Simulation summary

Within r²SCAN, Y3AlSi3 (space group Cmcm) is found to have an energy above hull of 0.0 meV/atom, a cohesive energy of 5.09 eV/atom, a states at Fermi level of 0.46 per eV per atom, an unenhanced Sommerfeld coefficient of 7.56 mJ/(mol K²) and a density of 4.32 g/cm³.
Fe4Ni5Pd2 (space group C2/m) was studied in r²SCAN, where its energy above hull equals 102 meV/atom, its cohesive energy equals 4.58 eV/atom, its states at Fermi level equals 0.74 per eV per atom, its unenhanced Sommerfeld coefficient equals 19.1 mJ/(mol K²) and its density equals 9.16 g/cm³.
Within r2SCAN, quasi-harmonic to first order, at constant pressure, with the electrons' part, if any, Os11IrSi12 (space group P1) is found to have a heat capacity at constant pressure at 300 K by r2SCAN of 526 J/(mol K).
Within r²SCAN, La2YGe2 (space group C2/m) is found to have an energy above hull of 96 meV/atom, a cohesive energy of 4.79 eV/atom, a states at Fermi level of 0.40 per eV per atom, an unenhanced Sommerfeld coefficient of 4.65 mJ/(mol K²) and a density of 5.99 g/cm³.
L21 Co2TiAl was studied in r²SCAN, where its vibrational entropy (50 K) equals 2.4 J/(mol K), its vibrational entropy (100 K) equals 17.2 J/(mol K), its vibrational entropy (200 K) equals 58.0 J/(mol K), its vibrational entropy (298 K) equals 90.8 J/(mol K), its vibrational entropy (600 K) equals 156.0 J/(mol K) and its vibrational entropy (1000 K) equals 205.6 J/(mol K).
Within PET-OMAD-S (machine-learned potential), Cu3AuIn8 (space group Pm-3m) is found to have a mean linear thermal expansion coefficient at 300 K of 21.68 10⁻⁶/K, a mean Grüneisen parameter at 300 K of 2.245, a heat capacity at constant pressure at 300 K of 304.7 J/(mol K) and an entropy at 298.15 K of 524.6 J/(mol K).
EuTc2O8 (space group P-3m1) was studied in r2SCAN+rVV10, where its energy above hull equals 6 meV/atom, its cohesive energy equals 5.46 eV/atom, its states at Fermi level equals 0.21 per eV per atom, its unenhanced Sommerfeld coefficient equals 5.4 mJ/(mol K²) and its density equals 4.59 g/cm³.
Within r²SCAN, NiRh2Pt (space group I-4m2) is found to have an energy above hull of 28 meV/atom, a cohesive energy of 5.34 eV/atom, a states at Fermi level of 1.23 per eV per atom, an unenhanced Sommerfeld coefficient of 11.60 mJ/(mol K²), a density of 14.17 g/cm³ and a formation energy with spin-orbit coupling of -0.041 eV/atom.
Within r²SCAN, YTiTaIr2 (space group I-4m2) is found to have a cohesive energy of 7.03 eV/atom, a states at Fermi level of 0.66 per eV per atom, an unenhanced Sommerfeld coefficient of 7.85 mJ/(mol K²), a density of 11.77 g/cm³ and a formation energy with spin-orbit coupling of -0.834 eV/atom.
Within r²SCAN, Ti2VGa (space group P42/mmc) is found to have an energy above hull of 35 meV/atom, a cohesive energy of 4.53 eV/atom, a states at Fermi level of 1.04 per eV per atom, an unenhanced Sommerfeld coefficient of 9.80 mJ/(mol K²) and a density of 5.78 g/cm³.
Co2PtGa3 (space group P4/mmm) was studied in PBEsol+DMFT, where its electronic heat capacity coefficient γ equals 6.060 mJ/(mol K²).
Within r²SCAN, TaMoNi6 (space group Pmm2) is found to have an energy above hull of 0.0 meV/atom, a cohesive energy of 5.39 eV/atom, a states at Fermi level of 0.66 per eV per atom, an unenhanced Sommerfeld coefficient of 12.40 mJ/(mol K²), a density of 11.1 g/cm³ and a formation energy with spin-orbit coupling of -0.200 eV/atom.
Within r²SCAN, MgCoIrGa (space group F-43m) is found to have an energy above hull of 86 meV/atom, a cohesive energy of 4.41 eV/atom, a states at Fermi level of 0.24 per eV per atom, an unenhanced Sommerfeld coefficient of 2.28 mJ/(mol K²), a density of 10.54 g/cm³ and a formation energy with spin-orbit coupling of -0.292 eV/atom.
cubic Laves phase GdFe2 was studied in r²SCAN, where its cohesive energy equals 4.45 eV/atom, its states at Fermi level equals 0.85 per eV per atom, its unenhanced Sommerfeld coefficient equals 5.97 mJ/(mol K²) and its density equals 8.88 g/cm³.
Ba3OS2 (space group P-3m1) was studied in r2SCAN+rVV10, where its isochoric heat capacity (50 K) equals 59.4 J/(mol K), its isochoric heat capacity (100 K) equals 106.8 J/(mol K), its isochoric heat capacity (200 K) equals 135.6 J/(mol K), its isochoric heat capacity (298 K) equals 142.8 J/(mol K), its isochoric heat capacity (600 K) equals 148.2 J/(mol K) and its isochoric heat capacity (1000 K) equals 148.8 J/(mol K).
HfZrPt4Zn2 (space group P4/mmm) was studied in r²SCAN, where its energy above hull equals 25 meV/atom, its cohesive energy equals 5.67 eV/atom, its states at Fermi level equals 0.12 per eV per atom, its unenhanced Sommerfeld coefficient equals 2.32 mJ/(mol K²), its density equals 15.3 g/cm³ and its formation energy with spin-orbit coupling equals -0.943 eV/atom.